Simulation summary

According to r2SCAN+rVV10, Y₆GeBi₂Te₃ [C2/m] has a cell volume per atom of 29.2 Å³ per atom.